DFT results

Al2LiSbO6 (space group R3)
functional: r²SCAN
volume: 9.5 Å³/atom

RhPtBe4 (space group F222)
functional: revTPSS
volume: 10.1 Å³/atom

Hf3TiCN3 (space group Pmmm)
functional: r2SCAN+SOC
volume: 11.4 Å³/atom

TaCaN2 (space group R-3m)
functional: r2SCAN+D3(BJ)
volume: 11.9 Å³/atom

Al4Au2La3 (space group C2/m)
functional: r²SCAN
volume: 24.4 Å³/atom

AlKH2 (space group Cmcm)
functional: r²SCAN
volume: 19.3 Å³/atom

Sn2GaPt9 (space group P4/mmm)
functional: r²SCAN
volume: 15.8 Å³/atom

Mg2SbO6As (space group Cmcm)
functional: r²SCAN
volume: 13.0 Å³/atom

Co8RuS8 (space group Fm-3m)
functional: r²SCAN
volume: 13.9 Å³/atom

ordered Hg0.4Zn0.6S0.8Se0.2 (space group R3m)
functional: r2SCAN+D4
volume: 22.3 Å³/atom

ordered ZnS0.5Se0.25Te0.25 (space group P3m1), -1% uniaxial strain along [0001]
functional: Stillinger-Weber (force field)
volume: 22.9 Å³/atom

Bi3Ba6Sb (space group P2_1/c)
functional: r2SCAN+rVV10
volume: 49.1 Å³/atom